Simulation summary

PdPt2Sb2 (#166) (-2% [11-20] uniaxial strain) was studied in PBEsol, where its electronic density of states near the Fermi level (within about 0.2 eV) equals 0.364 states/eV per atom, its strain energy equals 1.558 meV per atom and its tension-positive uniaxial stress equals -1.278 GPa. The (110) surface of MgZrNi2 (Fm-3m) (8.7 Å film) was studied in PBEsol, where its electronic density of states near the Fermi level (within about 0.2 eV) equals 0.716 states/eV per atom. Within HSE06, Au3Ag7 (#12) is found to have an electronic density of states near the Fermi level (within about 0.2 eV) of 0.227 states/eV per atom. Within HSE06, Eu2Au4ZnGaIn2 (#21) is found to have an electronic density of states near the Fermi level (within about 0.2 eV) of 0.418 states/eV per atom, a spin polarisation of the electronic states near the Fermi level of 0.55 % and a largest atomic spin magnetic moment of 6.990 μ_B. Within OFR2, 3R-tantalum carbosulfide ((0001) biaxial strain, ε = +1%) is found to have an electronic density of states near the Fermi level (within about 0.2 eV) of 0.283 states/eV per atom. Within r2SCAN, TiMnCoPt (Pmmm) (remark: doubtful: it relaxed to a cell whose proportions differ from the given one's by over 8%) is found to have an electronic density of states near the Fermi level (within about 0.2 eV) of 0.527 states/eV per atom, a Fermi velocity averaged over the Fermi surface of 3.726 10⁵ m/s, a spin polarisation of the electronic states near the Fermi level of -59.47 %, a GH of 66.26 GPa, a Hill Young's modulus EH of 174.8 GPa and a largest atomic spin magnetic moment of 3.611 μ_B. Within rev-vdW-DF2, Heusler NbRu2Al ((001) biaxial strain, ε = +1.5%) is found to have an electronic density of states near the Fermi level (within about 0.2 eV) of 0.070 states/eV per atom, a strain energy of 9.097 meV per atom and a mean in-plane stress (negative in compression) of 6.520 GPa. VPd3 (Pm-3m) (+1% biaxial strain in the (001) plane, other dimensions held) was studied in rSCAN (remark: doubtful: the cells may be in different spin or electronic states, so their differences needn't come from the stated change), where its electronic density of states near the Fermi level (within about 0.2 eV) equals 1.243 states/eV per atom, its Fermi velocity averaged over the Fermi surface equals 2.308 10⁵ m/s, its spin polarisation of the electronic states near the Fermi level equals 77.53 % and its largest atomic spin magnetic moment equals 1.718 μ_B. Within HSE03, Ru2PtNi (Cmmm) (+0.8% biaxial strain in the (100) plane) is found to have an electronic density of states near the Fermi level (within about 0.2 eV) of 0.997 states/eV per atom, a Fermi velocity averaged over the Fermi surface of 4.991 10⁵ m/s, a strain energy of 2.658 meV per atom and a mean in-plane stress (negative in compression) of 3.662 GPa. Within rVV10, 3R-niobium(IV) selenide (#160) ((0001) biaxial strain, ε = -1%) is found to have an electronic density of states near the Fermi level (within about 0.2 eV) of 0.962 states/eV per atom, a Fermi velocity averaged over the Fermi surface of 2.291 10⁵ m/s, a strain energy of 2.432 meV per atom and a mean in-plane stress (negative in compression) of -1.781 GPa. Within HSE06, CoPtSe4 (#10) (+3% [010] uniaxial strain) is found to have an electronic density of states near the Fermi level (within about 0.2 eV) of 0.238 states/eV per atom. Within r2SCAN, Mg4IrRhSn2 (#187) is found to have an electronic density of states near the Fermi level (within about 0.2 eV) of 0.385 states/eV per atom. Within PBEsol, a (110) film of MgAuSb (about 11 Å thick (on the ordered crystal's own axes), with Sn for the outermost Mg) (remark: doubtful) is found to have an electronic density of states near the Fermi level (within about 0.2 eV) of 0.279 states/eV per atom. Within HSEsol, FeCo4Ge3 (#123) is found to have an electronic density of states near the Fermi level (within about 0.2 eV) of 0.186 states/eV per atom, a spin polarisation of the electronic states near the Fermi level of 42.48 % and a largest atomic spin magnetic moment of 3.355 μ_B. Within HSE06, Pt2CuGa (Pmmm) is found to have an electronic density of states near the Fermi level (within about 0.2 eV) of 0.189 states/eV per atom, a Fermi velocity averaged over the Fermi surface of 11.31 10⁵ m/s, a GH of 65.53 GPa, a Hill Young's modulus EH of 177.6 GPa, a Poisson's ratio (Hill) of 0.355 and a polycrystalline longitudinal sound velocity of 4.330 km s⁻¹. Within PBEsol, a slab cut parallel to the (100) plane of CaMgSb2 (~9 Å slab cut parallel to {100} of the tetragonal parent structure, with Li occupying the outermost Mg sites) is found to have an electronic density of states near the Fermi level (within about 0.2 eV) of 0.457 states/eV per atom.